triclinic C30H39N3O7 (P1) | r2SCAN+rVV10 | average Bader volume of C 8.9 Å³ | average Bader volume of H 6.4 Å³ | average Bader volume of O 16.1 Å³ | average Bader volume of N 11.8 Å³
monoclinic C10H8CdCl4N2 (P2_1/c) | r2SCAN+rVV10 shifted to the HSE06 gap | direct optical absorption onset E_onset at 1 μm⁻¹ 4.96 eV | calculated offset of the absorption onset above the band gap 0.27 eV | direct optical absorption onset E_onset at 10 μm⁻¹ 5.05 eV | direct absorption coefficient at 589 nm 0.00 per μm | ideal solar cell efficiency for a 0.5 μm thick absorber with direct absorption only 0.0 %